GeSnO3 [Amm2] by DFT-PBE -> volume of the conventional unit cell (10 atoms) 139.0 Å³
SrPd4Bi12 [Im-3] by r2SCAN+rVV10 -> cell volume V (Z = 2) 970.4 Å³
GaHf2 [I4/mcm] by PET-OMAD-S (machine-learned potential) -> cell volume (Z = 4) 229.6 Å³, volume per atom 19.13 Å³
Ga2MnNiZn4 [P4/mmm] by SevenNet-l3i5 (machine-learned potential) (remark: not the ground state) -> unit cell volume (Z = 1) 114.9 Å³
Co6Ga5In [P-3m1] by DFT-r2SCAN -> cell volume 146.9 Å³, number of formula units Z 1
Ge2O6TiZr [I4mm] by DFT-PBEsol -> unit cell volume 262.8 Å³, number of formula units Z 2, volume per atom 13.14 Å³
Ti4PtNiAl6 [Imm2] by HISS -> unit cell volume 357.3 Å³, number of formula units Z 2
BaGeK2SSe3 [P1] by DFT-HSE06 -> cell volume V (8 atoms) 245.3 Å³, volume per atom 30.66 Å³